[GGA-PBE] β-silver cadmium iodide in #82: theoretical least direct gap = 1.78 eV
[r2SCAN+U] monoclinic AgVF7 in #12: theoretical least direct gap = 0.77 eV
[HSE06] cubic LiCu3ZrSe4 in #215: theoretical least direct gap = 2.92 eV
[HSE06] rhombohedral Bi2Ge7Te10 in #166: theoretical least direct gap = 0.67 eV